DFT results

a learned potential, which relaxed it where DFT didn't gives Lu$_{2}$Zn$_{15}$Pb$_{2}$ in R$\bar{3}$m, no. 166 a volume V from ML-potential-only geometry optimization of 17.22 A^3/atom, a ML-potential formation energy at its own relaxed geometry of -0.106 eV per atom and an energy above the hull after geometry optimization with a machine-learning force field alone of 92 meV/atom.
r²SCAN gives Sr$_{2}$ZrSi$_{3}$O$_{10}$ in P$\bar{1}$, no. 2 a cell volume per atom of 12.0 A^3/atom.